First-principles data

When CrRh2Ir [Amm2] is calculated with r2SCAN, the average net Bader charge per Cr atom is 1.06 e, the average net Bader charge per Rh atom is -0.26 e and the average net Bader charge per Ir atom is -0.53 e.
When Nb7Sn [I4/mmm] is calculated with HSE06, the formation energy from the elements is -0.1 eV per atom.
We ran r2SCAN+rVV10 on P-6m2 TaN(10-11) on Pnma CoB(110) and found that its work of separation W_sep is 4.98 J m⁻², its minimum distance across the interface d_min is 2.03 Å and its interfacial contact potential is -1.10 eV.
We ran r2SCAN+U on SrGdMnCrO6 [P2_1] and found that its calculated band gap Eg is 1.3 eV.
When Ta5Mo2C5 [I4/mmm] is calculated with r2SCAN, the elastic shear modulus is 186 GPa and the E is 465 GPa.
We ran r2SCAN+rVV10 on BaSnTe3 [C2/m] and found that its me* (DOS) is 0.37 m₀, its conduction-band effective DOS at 300 K is 5.6e+18 per cm³, its energy separation between the two lowest conduction bands is 0.34 eV, its hole eff. mass is 0.63 m₀, its hole density-of-states effective mass is 0.73 m₀ and its effective density of states at the valence band edge at 300 K is 1.5e+19 per cm³.
When Al at the Zn position in CsTmZnTe3 [Cmcm] (in the growth limit that most favours this defect) is calculated with r2SCAN+rVV10 with HSE06 band edges, the formation energy ΔEf with the Fermi level at the center of the bandgap is 0.19 eV.
When VFeRuSi [F-43m] is calculated with r2SCAN, the plasma frequency is 2.70 eV, the rms electron group velocity at EF is 2.56 ×10⁵ m/s and the ρ·λ is 18.8 ×10⁻¹⁶ Ω m².
We ran r2SCAN on Ni9SnGe2 [P4/mmm] and found that its number of 4s electrons per germanium atom in filled states is 1.5, its mean energy of the filled germanium 4s states measured from the Fermi level is -9.78 eV, its number of 4p electrons per germanium atom in filled states is 3.0 and its mean energy of the filled germanium 4p states measured from the Fermi level is -4.93 eV.
When AlB2 [P6/mmm] is calculated with PBEsol, the lowest zone-centre optic mode frequency (negative when imaginary) is 300.7 cm^-1.
We ran GW (G0W0 from HSE06) on CsRbLi4BiSb [Pmm2] and found that its calculated band gap Eg is 1.5 eV.
We ran HSE06 on Zn4As2Se [Cmcm] and found that its calculated min. direct gap is 1.15 eV and its calculated Eg (with SOC) is 1.09 eV.
When valence-band holes in Ba2GaGeN [P2_1/m] is calculated with HSE06 + spin-orbit coupling, the thermopower S with 1e+18 carriers/cm³ at 900 K is 110 μV K⁻¹, the thermopower S with 1e+19 carriers/cm³ at 900 K is 202 μV K⁻¹, the thermopower S with 1e+20 carriers/cm³ at 900 K is 207 μV K⁻¹ and the thermopower S with 1e+21 carriers/cm³ at 900 K is 77 μV K⁻¹.
When TaFeAs [Pnma] is calculated with r2SCAN, the a-axis lattice constant is 6.256 Å, the lattice constant b is 3.724 Å and the unit-cell parameter c is 7.038 Å.
We ran r2SCAN on a (1 0 -1)-oriented PdAu2F8 surface [P2_1/c] (F termination above AuF2 (out of AuF3), F (out of AuF3) and Pd) and found that its offset of occupied surface levels above the VB edge is 0.32 eV, its depth of empty surface states below the conduction band minimum is 0.36 eV and its direction-averaged surface stress (tensile positive) is 0.2 N/m.
We ran r2SCAN on NaInSi2O6 [C2/c] and found that its mean Na Bader volume is 8.3 Å^3, its mean In Bader volume is 11.2 Å^3, its mean Si Bader volume is 2.8 Å^3 and its mean O Bader volume is 15.2 Å^3.
When rutile GeO2 [P4_2/mnm] is calculated with r2SCAN, the net spin moment is 0.0 μ_B/atom.
We ran r2SCAN+rVV10 on melt-quenched amorphous Sb23Se77 (at.%) (remark: a learned potential made the glass; this method failed its lab check; its conductivities tend to be low) and found that its thermal conductivity (Allen-Feldman, 600 K) is 0.150 W/(m K).
When C4H18B12 [C2/c] is calculated with HSE06, the calculated min. direct gap is 5.12 eV and the calculated Eg (with SOC) is 5.05 eV.
We ran r2SCAN+U on CsMnP4O12 [P2_1] and found that its elastic shear modulus is 23.5 GPa, its E is 57.9 GPa, its transverse contraction ratio is 0.23, its mass per unit volume is 3.22 g/cc, its modulus of hydrostatic compression is 34.4 GPa and its A^U is 0.75.
When LiBeP [P4/nmm] is calculated with r2SCAN, the K/G is 1.40, the longitudinal wave velocity is 7.95 km s⁻¹, the shear sound velocity is 4.81 km s⁻¹, the average elastic wave velocity vm is 5.32 km s⁻¹, the Debye temperature is 673 K and the minimum lattice thermal conductivity κ_min is 1.8 W/(m K).
When the AlGaN2(0001)/NiSb2 interface is calculated with r2SCAN, the interface energy is 1.47 J m⁻².
We ran r2SCAN+rVV10 with dielectric-dependent hybrid r2SCAN band edges on tetragonal Si3Ge(112) [diamond structure (110)] on a tetragonal CuGaS2(110) substrate (remark: not checked against measurements) and found that its valence band offset (Si3Ge relative to CuGaS2) is 1.18 eV.
We ran r2SCAN on VMoP2 [P-3m1] and found that its NN V–P separation is 2.38 Å and its NN Mo–P separation is 2.46 Å.